Computed values

crystal & symmetry & theory & result \\
\hline
RuNb$_3$ & Cmcm, No. 63 & r2SCAN & conventional cell volume 267.7 Å³; number of formula units Z 4 \\
NiPdZrGe & F$\bar{4}$3m, No. 216 & HSEsol & conventional cell volume (Z = 4) 237.6 Å³ \\
Nb$_2$Ag$_2$MgBaO$_8$ & P$\bar{3}$, No. 147 & PBEsol & conventional cell volume (Z = 1) 200.3 Å³; volume per atom 14.30 Å³ \\
HgPd$_2$Ac$_2$ & Cmmm, No. 65 & r²SCAN+rVV10 & conventional cell volume 267.1 Å³; number of formula units Z 2 \\